First-principles data

crystal	symmetry	case	functional	result
orthorhombic BiCoO5Rh2	No. 63	-	r2SCAN+U	total magnetic moment per atom 0.22 Bohr magnetons per atom
tetragonal Rh2Y5Zn	No. 140	-	r²SCAN	Fermi-level DOS projected onto Y 4d orbitals (per eV per Y atom) 0.78; Fermi-level DOS projected onto Rh 4d orbitals (per eV per Rh atom) 0.26; Fermi-level DOS projected onto Zn 3d orbitals (per eV per Zn atom) 0.010
Sr6NiRu2O12	C2/m	-	r2SCAN+U	largest magnetic moment from the spin density integrated over an atomic sphere 1.68 μ_B
tetragonal BaPd2SbSn	No. 129	antimony-121 Mössbauer spectra	r²SCAN	δ(Sb) relative to InSb -0.57 mm/s; nuclear quadrupole coupling constant of antimony 10.66 mm/s; EFG V_zz (Sb) -24.3 ×10²¹ V/m²; (V_xx − V_yy)/V_zz at the Sb site 0.00
orthorhombic Gd2Ge5Ru3	No. 72	-	r²SCAN	elastic modulus c11 265 GPa; elastic modulus c12 96.6 GPa; elastic modulus c13 82.9 GPa; elastic modulus c22 263 GPa; elastic modulus c23 101 GPa; elastic modulus c33 234 GPa
InAlSe2	C2/m	on the lattice of InAlS2	GGA-PBEsol	DOS within ~0.2 eV of E_F 0.064 states/eV per atom
monoclinic O6Se2Ti	No. 14	calculated at 300 K	r²SCAN	phonon frequency below which 50% of the heat is carried 76 cm⁻¹; phonon frequency below which 90% of the heat is carried 359 cm⁻¹
Fe2CoSb3	P63/mmc	-	r²SCAN	heat of formation 0.04 eV/atom
monoclinic lithium orthoantimonate	No. 13	-	r2SCAN+SOC	valence-band spin splitting 0.00 meV; α (VB spin splitting) 0.00 eV Å; conduction band spin-splitting energy 0.00 meV; conduction-band spin-splitting coefficient α 0.00 eV Å
LiNiGa	P63/mmc	-	r²SCAN	Im ε_inter at ħω = 3 eV 11; Im ε_inter at ħω = 5 eV 6.1
NbW2Mo	Immm	(010) surface, 4.5 Å film	AM05	calculated energy gap 0.00 eV
orthorhombic Cs2InLiSb2	No. 72	-	r2SCAN+rVV10	electron effective mass along a 0.34 m_0; effective electron mass in the c direction 0.48 m_0; electron mass parallel to the b-axis 1.6 m_0